Simulation summary

- Br9Cs3Sn2 (P3m1, No. 156): r²SCAN+rVV10 formation energy -1.42 eV/atom